First-principles data

Calculations on SrCaCo4P4 in P4/mmm, No. 123 with r2SCAN yield a unit-cell volume of 153.7 Å³ and a number of formula units Z of 1.
Calculations on LiAg in Pmmn, No. 59 with r2SCAN yield a conventional cell volume (Z = 2) of 65.40 Å³ and a volume per atom of 16.35 Å³.
With r2SCAN, we obtain for titanium(IV) carbonate (Ti(CO3)2) in Pa-3, No. 205 a volume of the conventional unit cell of 425.2 Å³ and a number of atoms in the cell of 36.
With TM, we obtain for CaMgSb in I4/mmm, No. 139 a cell volume V (Z = 4) of 312.2 Å³.